compound & space group & system & method & result \\
\hline
Pd6AgHg5 & P2/m & - & r2SCAN+rVV10 & E$_{f}$ -0.25 eV/atom \\
AgSiF₆ & P-1 & calculated at 600 K & DFT (r2SCAN) & phonon thermal conductivity along the a axis 1.9 W m⁻¹ K⁻¹; κ$_{L}$,b 1.4 W m⁻¹ K⁻¹; c-axis lattice thermal conductivity 2.2 W m⁻¹ K⁻¹ \\
HfTeO5 & C2/c & - & DFT (r2SCAN) & volume per atom 12.5 Å3/atom \\
UMn$_{2}$Al$_{10}$ & Cmcm & - & DFT (r2SCAN) & magnitude of m$_{s}$(U) with SOC 2.20 Bohr magnetons; magnitude of m$_{s}$(Mn) with SOC 2.46 Bohr magnetons \\
film of Ti$_{6}$O(0001) on Ni(111) & - & - & r2SCAN+rVV10 & W$_{sep}$ 5.50 J m⁻²; minimum interfacial distance 2.30 angstrom \\
AgAu2Zn2 & P4/mbm & - & DFT (r2SCAN) & shear modulus 29.5 GPa; Young's modulus 81.7 GPa; Poisson's ratio σ 0.39; calculated density 12.8 g/cm3; B 119 GPa; A^U 0.88 \\
Nb$_{5}$Sb$_{4}$ (110) & I4/m & - & DFT (r2SCAN) & surface energy σ 0.73 J m⁻² \\
potassium fluoroselenite & P2$_{1}$/m & - & DFT (r2SCAN) & elastic constant C$_{46}$ -2.6 GPa \\
BaAl$_{2}$ & Fd-3m & - & DFT (r2SCAN) & superconducting gap Δ 0.55 meV; relative width of the superconducting gap distribution 12 %; London magnetic penetration depth 52 nm; coherence length ξ 160 nm; renormalized Sommerfeld coefficient γ$_{0}$(1 + λ$_{ep}$) 5.7 mJ/(K² mol of formula units); spin-summed Fermi-level DOS 0.49 per eV per atom \\
LiMnCl$_{3}$ & R-3 & - & DFT (r2SCAN) & calculated density 2.72 g/cm3; energy relative to competing phases 13 meV per atom; crystal binding energy relative to isolated atoms 3.53 eV/atom \\
NiCrV$_{4}$O$_{12}$ & P1 & - & r2SCAN+U & distance to the convex hull 53 meV per atom; calculated density 3.59 g/cm3 \\
C$_{11}$H$_{15}$CrN$_{2}$O$_{10}$ & C2/c & - & r2SCAN+rVV10 & average N Bader charge -1.33 e; average H Bader charge 0.27 e; average Cr Bader charge 1.91 e; average C Bader charge 0.83 e; average O Bader charge -1.24 e \\